Computed values

Formula; Space group; System; Theory; Remark; Seebeck coefficient at 300 K (doping 1e+18 per cm³) [μV/K]; Seebeck coefficient at 300 K (doping 1e+19 per cm³) [μV/K]; Seebeck coefficient at 300 K (doping 1e+20 per cm³) [μV/K]; Seebeck coefficient at 300 K (doping 1e+21 per cm³) [μV/K]
WMo₃S₈; P-6m2; free carriers (electrons); r2SCAN+SOC; The undoped crystal's own electrons and holes change the coefficient by 10 μV/K or more up to 10¹⁸ per cm³ at 900 K, and the second set's often at heavier doping and lower temperature too. Those values hang on the gap, and on giving electrons and holes the same relaxation time. r2SCAN usually makes a gap too narrow; -642; -444; -248; -78